Calculated properties

| compound | space group | method | result |
|---|---|---|---|
| Hf3Mn2Pt | P4/mmm | r2SCAN | mean Bader charge on hafnium atoms 1.31 e; mean Bader charge on manganese atoms -1.13 e; mean Bader charge on platinum atoms -1.68 e |
| Ba2Au2SnP | P-6m2 | r2SCAN | mean Bader charge on barium atoms 1.36 e; mean Bader charge on gold atoms -0.81 e; mean Bader charge on tin atoms -0.21 e; mean Bader charge on phosphorus atoms -0.89 e |
| Mg2PtIn | P4/mmm | r2SCAN | mean Bader charge on magnesium atoms 1.58 e; mean Bader charge on platinum atoms -2.16 e; mean Bader charge on indium atoms -0.99 e |
| NbTe2 | P-6m2 | r²SCAN+rVV10 | mean Bader charge on niobium atoms 1.21 e; mean Bader charge on tellurium atoms -0.60 e |